Formula & Symmetry & System & Theory & Remark & Result \\
\hline
Ba$_{3}$HfF$_{10}$ & Cmcm, #63 & hydrogen at an interstitial site & DD-RSH-CAM & - & (-/+) level relative to the valence band maximum 8.65 eV; (-/+) level's depth below the conduction band minimum 3.91 eV \\
Fe$_{3}$Rh$_{2}$Ir$_{6}$ & P$\bar{1}$, #2 & - & r²SCAN & - & maximum local spin magnetic moment μ$_{spin}$ within a sphere 3.22 μ_B \\
WO$_{3}$ & P$\bar{4}$2$_{1}$m, #113 & - & HSE & doubtful & hole effective mass (harmonic mean over directions) 1.575 m_e \\
Ba$_{2}$PtZn & R3m, #160 & - & r2SCAN+rVV10 & - & mass per unit volume 6.06 g/cm^3 \\
GeS$_{2}$ & I$\bar{4}$2d, #122 & - & r²SCAN & signs depend on the cell's orientation & electronic term of the EO tensor element r$_{41}$ -3.03 pm/V; electronic term of the EO tensor element r$_{63}$ -3.15 pm/V \\
Fe2NiSi & Fm-3m & (111) surface & r²SCAN & - & surface energy per unit area 1.50 J m-2 \\
Rb$_{2}$LiVBr$_{6}$ & C2/m, #12 & - & r2SCAN+U+rVV10 & - & mean-field ordering temperature 4.5 K; Weiss temperature -4.1 K \\
EuRuCdH$_{6}$ & F$\bar{4}$3m, #216 & - & r²SCAN & - & m$_{e}$* 0.66 m_e \\
cubic Sc$_{4}$C$_{3}$(100)/cubic ScN(100) junction & - & - & r2SCAN+rVV10 & - & minimum atom–atom distance between film and substrate 2.10 Å \\
YTi$_{6}$Sn$_{4}$ & R$\bar{3}$m, #166 & - & r²SCAN & - & Y local moment -0.04 μ_B; Ti local moment 0.87 μ_B \\
Rb$_{2}$LiVS$_{4}$ & Fddd, #70 & - & r2SCAN+rVV10 & - & magnetic moment per atom 0.00 Bohr magnetons per atom \\
CsRb3H4 & I4/mmm & - & r2SCAN with spin–orbit coupling & - & spin splitting of the valence band 0.00 meV; spin-splitting parameter α of the valence band 0.00 eV Å; spin splitting of the conduction band 0.00 meV; conduction-band spin-splitting coefficient α 0.00 eV Å \\